In₃WO₇ (P1, no. 1) was studied in r²SCAN+U, where its compression modulus equals 173 GPa.

A Fe-on-Sn substitution (FeSn) in Ag₂SnTeS₂ (Imm2, no. 44) (in the growth that favours it most) was studied in r²SCAN+rVV10 with HSE06 band edges (remark: further charges may be stable), where its formation energy in the +1 charge state with the Fermi level at the valence band maximum equals 1.06 eV, its formation energy in the 0 charge state with the Fermi level at the valence band maximum equals 1.20 eV, its formation energy in the -1 charge state with the Fermi level at the valence band maximum equals 1.29 eV and its formation energy in the -2 charge state with the Fermi level at the valence band maximum equals 2.55 eV.

Within r²SCAN+U, NiPd2F8 (C2/m) is found to have a principal EFG component Vzz at the Ni site of -3.00 ×10²¹ V/m², an EFG asymmetry (Ni) of 0.13, a size of the Ni NMR quadrupolar coupling CQ of 11.7 MHz and a highest nuclear quadrupole resonance frequency of nickel of 5.88 MHz.

Within DFT-r2SCAN, defect chalcopyrite ZnGa₂S₄ (I4̄, no. 82) (at 300 K) is found to have a wavenumber below which vibrational modes carry 50% of the heat current of 50 1/cm and a wavenumber below which vibrational modes carry 90% of the heat current of 84 1/cm.

Within DFT-r2SCAN, YbPdIn₄ (Cmcm, no. 63) is found to have a compression modulus of 66 GPa.

Within DFT-r2SCAN, MgZrPt2 (Fm-3m) is found to have an unscreened Drude plasma energy of 6.60 eV, a lowest plasmon energy ħω_pl of 12.21 eV, a −ε1/ε2 at 633 nm of 0.64, a solar absorptance of an opaque sample of 34 %, a T_vis of a 10 nm film of 50 % and an interband ε2 averaged over 800–2500 nm of 25.

Within r²SCAN+U shifted to the HSE06 gap, Ba3CoTa2O9 (P-3m1) is found to have a direct optical absorption onset E_onset at 1 μm⁻¹ of 4.15 eV, a computed offset of the absorption onset above the band gap of 0.45 eV, a direct optical absorption onset E_onset at 10 μm⁻¹ of 5.01 eV, a direct optical absorption coefficient α at λ = 589 nm of 0.00 per μm and a theoretical maximum power conversion efficiency of a 0.5 μm thick solar cell from direct absorption of 0.0 %.

The (201) surface of CaAuGa (Pnma) was studied in DFT-r2SCAN, where its work function equals 3.31 eV.

Within DFT-r2SCAN, Sr3Sc2O5Se (P4/mmm) is found to have a lowest zone-center optical phonon frequency (negative if imaginary) of 28.68 1/cm, an average high-frequency dielectric constant of 4.357 and a n_avg (long-wavelength limit, mean over directions) of 2.087.

Within DFT-HSE06, Li₄OsH₆ (R3̄c, no. 167) is found to have a high-frequency dielectric constant of 3.84, a real part of the refractive index of 1.96, an optical birefringence of 0.020, a reflectance in the transparent region below the gap of 0.105 and an αel of 11.4 Å³ per formula unit.

Within DFT-r2SCAN, Ta5Ga2Ge (I4/mcm) is found to have a (ρλ)_max (worst transport axis) of 22.8 ×10⁻¹⁶ Ω m².

A (110) slab of PdNiSb (F4̄3m, no. 216) (6.2 Å film) was studied in r²SCAN+rVV10, where its γ_surf equals 1.40 J m⁻².

Within DFT-r2SCAN, TaCo₂Rh (P4/mmm, no. 123) is found to have a size of the Co NMR quadrupolar coupling CQ of 44.8 MHz, a highest nuclear quadrupole resonance frequency of cobalt of 9.46 MHz, a principal EFG component Vzz at the Rh site of -6.66 ×10²¹ V/m² and an EFG asymmetry (Rh) of 0.00.

Within DFT-PBEsol, GaGe5 (P-6m2) is found to have a ρλ figure of merit for c-axis transport of 6.164 10⁻¹⁶ Ω m².

BaAl₄ (I4/mmm, no. 139) was studied in DFT-r2SCAN, where its modulus of rigidity (G) equals 37 GPa and its Young's modulus equals 91 GPa.

A (111) slab of Fe₂AlGe (P4/mmm, no. 123) (outermost layer Fe₂AlGe, subsurface Fe₂AlGe) was studied in DFT-r2SCAN, where its surface relaxation Δz of the outer Fe atoms (relative to the slab center, outward positive) equals -0.06 Å, its surface relaxation Δz of the outer Al atoms (relative to the slab center, outward positive) equals 0.19 Å and its surface relaxation Δz of the outer Ge atoms (relative to the slab center, outward positive) equals 0.28 Å.

MgTi₂Al₂ (P4/mbm, no. 127) was studied in DFT-r2SCAN, where its E_f equals -0.20 eV per atom.

A complex of a C-on-Ga substitution and an As-on-N substitution (CGa–AsN) in GaN was studied in DFT-HSE06 (remark: As_N–C_Ga(+1) can rearrange into a lower defect; As_N–C_Ga can rearrange into a lower defect), where its E_bind for (As_{N}–C_{Ga})• formed from As_{N}× + C_{Ga}• (positive = bound) equals 1.70 eV.

Within DFT-r2SCAN, CoNb₄S₈ (P6₃/mmc, no. 194) (remark: metallic, and in good metals electrons carry most of the heat) is found to have a bulk-to-shear modulus ratio of 1.32, a speed of sound (longitudinal) of 5.59 km/s, a transverse wave speed cT of 3.43 km/s, a vm of 3.79 km/s, a Debye temperature (ΘD) of 432 K and a minimum lattice thermal conductivity κ_min of 1.0 W m-1 K-1.

amorphous 39.5HfO₂·19.1Al₂O₃·28.9TiO₂·12.5Nb₂O₅ was studied in r²SCAN+rVV10 (remark: a learned potential made the glass), where its mass density (ρ) equals 5.715 g/cm³, its Young's modulus equals 124.640 GPa, its ⟨CN_cation⟩ equals 5.595, its average bond length d_avg equals 1.973 Å and its formation energy equals -3.305 eV per atom.

Within r²SCAN+rVV10, MgAl2S4 (R-3m) is found to have a calculated density of 2.39 g/cm³, a signed distance to the hull of all other phases (positive above) of 38 meV atom⁻¹ and an atomisation energy per atom of 4.46 eV per atom.

Within DFT-r2SCAN, a (112̄1) slab of TaAu₂ (P6/mmm, no. 191) is found to have a γ_surf of 1.80 J m⁻².

CoMoF6 (R-3) was studied in DFT-HSE06, where its computed smallest direct gap equals 2.07 eV.

Within PET-OMat-S (machine-learned potential), Al2PAs (P3m1) (remark: without LO-TO splitting) is found to have a highest Γ-point phonon frequency of 451 1/cm.

Within DFT-PBEsol, Ag₈Al₂P (C2/m, no. 12) is found to have a D(E) averaged from about 0.4 eV below to about 0.4 eV above EF of 0.312 states/eV per atom.

Within DFT-r2SCAN, Ti₅Ge (Cmmm, no. 65) is found to have a relative change in magnetic moment per unit volumetric strain, (dM/M)/(dV/V) of 5.01 and a bulk modulus −V(∂P/∂V) of 114 GPa.

Within HSE06 + spin-orbit coupling, SrCaSn2Te4 (P2/m) is found to have an intrinsic conductivity normalised by the relaxation time τ at 900 K of 0.00078 ×10¹⁸ per Ω m s.

HgAsP (R3m, no. 160) was studied in r²SCAN+rVV10, where its modulus of rigidity (G) equals 15 GPa and its Young's modulus equals 39 GPa.

Within r²SCAN+rVV10, C12H16CuN4O4 (P21/c) is found to have a principal EFG component Vzz at the Cu site of -14.9 ×10²¹ V/m², an EFG asymmetry (Cu) of 0.14, a size of the Cu NMR quadrupolar coupling CQ of 79.0 MHz and a highest nuclear quadrupole resonance frequency of copper of 39.7 MHz.

Within r²SCAN+rVV10, C₈H₈Cl₄N₄Zn (Cmcm, no. 63) is found to have a convex hull distance ΔE_hull of 122 meV atom⁻¹, an atomisation energy per atom of 4.65 eV per atom and a calculated density of 2.06 g/cm³.

Within DFT-r2SCAN, Zr₃Ir₂PtAl₃ (P6̄2m, no. 189) is found to have an imaginary part of the interband dielectric function at 3 eV of 16 and an imaginary part of the interband dielectric function at 5 eV of 10.

Within HSEsol, BaCO₃ (R3m, no. 160) is found to have a computed band gap Eg of 6.33 eV.